{"compound": "AlPb2TaO6", "space_group": "Pmm2", "method": "MACE-MPA-0 (machine-learned potential)", "conventional cell volume (10 atoms) [Å³]": 127.6, "volume per atom [Å³]": 12.76}
{"compound": "ScHf8TiN12", "space_group": "P-1", "method": "DFT (r2SCAN)", "unit-cell volume [Å³]": 271.3, "number of formula units Z": 1}